DFT results

Q: What does r2SCAN+U give for K2UPuO6 (space group Fm-3m)?
A: The unsigned quadrupole coupling constant (QCC) of O is 1.35 MHz and the highest pure quadrupole resonance frequency of oxygen is 0.403 MHz.